CrFePt2 in #119
functional: PBEsol
unit cell volume (Z = 2): 107.9 Å³
volume per atom: 13.49 Å³

white tin (Sn)
functional: HSE06
unit cell volume (4 atoms): 109.4 Å³
volume per atom: 27.35 Å³

RbPtTl3Pb in Pmm2
functional: HSE06
unit cell volume (Z = 1): 214.9 Å³

Sb2Se6Sn3 in #162
functional: r2SCAN
unit cell volume: 319.0 Å³
number of formula units Z: 1

O2Si in #1
functional: AM05
unit cell volume (Z = 4): 203.2 Å³

CsCl-type RuTi
functional: PET-OMATPES (a learned potential that was trained on r2SCAN), at its own relaxed structure and not DFT's
unit cell volume: 28.90 Å³
number of formula units Z: 1

BHf3N5 in #10
functional: r2SCAN
unit cell volume (Z = 2): 207.5 Å³

B2BaGeO6 in #148
functional: PBEsol
unit cell volume (hexagonal axes, 30 atoms): 350.4 Å³

HgIn4Sb4Te in #8
functional: PBEsol
unit cell volume: 695.2 Å³
number of atoms in the cell: 20

CaGaGeH in #156
functional: r2SCAN
unit cell volume: 69.84 Å³
number of formula units Z: 1

CeI4La in #10
functional: r2SCAN+rVV10
unit cell volume (Z = 1): 238.9 Å³

AuBr3ClRb2 in #38
functional: LDA
unit cell volume (Z = 2): 451.1 Å³

BiCa2HgN in #123
functional: rVV10
unit cell volume (Z = 1): 115.4 Å³

Al2CaO4 in #166
functional: r2SCAN
unit cell volume (hexagonal axes, 21 atoms): 235.8 Å³
volume per atom: 11.23 Å³

β-domeykite (AsCu3) in #185
functional: r2SCAN
unit cell volume (24 atoms): 319.9 Å³

Cu4In3Pb3Ti6 in #38
functional: PBEsol
unit cell volume (Z = 2): 559.5 Å³

IrPd3 in Pm-3m
functional: PET-OMAD-S (machine-learned potential)
unit cell volume (4 atoms): 57.25 Å³

CaNa4Se6Si2 in #5
functional: r2SCAN
unit cell volume: 644.5 Å³
number of atoms in the cell: 26

AgInSeTe in #5
functional: r2SCAN
unit cell volume: 495.6 Å³
number of formula units Z: 4

L12 ScIr3 in Pm-3m
functional: PBEsol
unit cell volume (Z = 1): 59.29 Å³

AlGaNd2O6 in #14
functional: r2SCAN
unit cell volume: 222.0 Å³
number of formula units Z: 2
volume per atom: 11.10 Å³

Pb4S4Se3Sr4Te in #160
functional: MACE-MPA-0 (machine-learned potential)
unit cell volume (hexagonal axes): 1440 Å³
number of formula units Z: 3

AlGaIn4Sb6 in #156
functional: PBE
unit cell volume: 825.3 Å³
number of atoms in the cell: 24

AuBiK2 in #63
functional: r2SCAN
unit cell volume (Z = 4): 567.7 Å³
volume per atom: 35.48 Å³